{"formula": "Ac6NpO12(0001) slab", "sg": "R-3", "xc": "DFT (r2SCAN)", "non-dissociative H2O adsorption energy E_ads with the chosen functional [eV]": -0.80}